Simulation summary

With PBE, we obtain for LuFeAl2O6 (R32) (remark: not the ground state) a unit cell volume (hexagonal axes, 30 atoms) of 293.9 Å³ and a volume per atom of 9.797 Å³.